| compound | symmetry | functional | ΔE(VB1–VB2) [eV] |
|---|---|---|---|
| trigonal Cl₃KNa₂ | #164 | r2SCAN | 0.00 |
| alpha-cristobalite GeO₂ | #92 | r2SCAN | 0.27 |
| rhombohedral N₂O₆Zn | #146 | r²SCAN+rVV10 | 0.39 |
| monoclinic As₄LaPaSr₂ | #10 | r²SCAN+rVV10 | 0.20 |
| C16H12FNO2S | P-1 | r²SCAN+rVV10 | 0.18 |
| monoclinic AgPS₂ | #15 | r2SCAN | 0.13 |
| PbLu2F8 | C2/m | r2SCAN | 0.01 |
| rhombohedral F₄La₂S | #166 | r2SCAN | 0.00 |